Q: What does PBE give for Zn2SSe (space group P3m1) (+1.6% biaxial strain in the (0001) plane)?
A: The energy relative to the unstrained cell is 3.872 meV/atom and the mean in-plane stress, positive in tension is 1.986 GPa.

Task: estimate the PET-MAD-S 1.6 (machine-learned potential) result for Ba2CuO2Cl (space group R-3m) (+1.5% uniaxial strain along [0001], other dimensions held).
Answer: energy relative to the unstrained cell 1.070 meV/atom and uniaxial stress, positive in tension 0.922 GPa

Task: estimate the SevenNet-l3i5 (machine-learned potential) result for alpha-germanium(II) telluride (space group R3m) (-2% uniaxial strain along [1-100]).
Answer: energy relative to the unstrained cell 1.867 meV/atom and uniaxial stress, positive in tension -1.032 GPa

Q: What does PBEsol give for ScInN2 (space group P-4m2) (+2.4% uniaxial strain along [001])?
A: The energy relative to the unstrained cell is 1.873 meV/atom and the uniaxial stress, positive in tension is 1.848 GPa.

Q: What does PET-OMAD-S (machine-learned potential) give for GaAlP2 (space group P-4m2) (+3.6% biaxial strain in the (110) plane, other dimensions held)?
A: The energy relative to the unstrained cell is 27.49 meV/atom and the mean in-plane stress, positive in tension is 5.615 GPa.

Q: What does MACE-MPA-0 (machine-learned potential) give for rock-salt strontium monosulfide (-0.5% uniaxial strain along [001])?
A: The energy relative to the unstrained cell is 0.218 meV/atom and the uniaxial stress, positive in tension is -0.514 GPa.

Q: What does rev-vdW-DF2 give for SnBi4Te7 (space group P-3m1) (+2.4% biaxial strain in the (0001) plane)?
A: The energy relative to the unstrained cell is 7.192 meV/atom and the mean in-plane stress, positive in tension is 1.371 GPa.

Q: What does GFN1-xTB (tight binding) give for GaAl2P2As (space group P3m1) (+2% biaxial strain in the (0001) plane)?
A: The energy relative to the unstrained cell is 7.123 meV/atom and the mean in-plane stress, positive in tension is 2.596 GPa.

Task: estimate the GFN1-xTB (tight binding) result for BN (space group P-6m2) (-2.4% biaxial strain in the (0001) plane).
Answer: energy relative to the unstrained cell 38.48 meV/atom and mean in-plane stress, positive in tension -29.38 GPa

Q: What does PBEsol give for MgZnO2 (space group R-3m) (+0.75% biaxial strain in the (11-20) plane)?
A: The energy relative to the unstrained cell is 1.006 meV/atom and the mean in-plane stress, positive in tension is 2.522 GPa.

Task: estimate the SevenNet-0 (machine-learned potential) result for Hf2Pd (space group I4/mmm) (+1% biaxial strain in the (001) plane).
Answer: energy relative to the unstrained cell 1.527 meV/atom and mean in-plane stress, positive in tension 1.266 GPa

Task: estimate the PET-OMat-S (machine-learned potential) result for Ti3V3C2N4 (space group C2/m) (-2.4% biaxial strain in the (001) plane).
Answer: energy relative to the unstrained cell 19.91 meV/atom and mean in-plane stress, positive in tension -14.65 GPa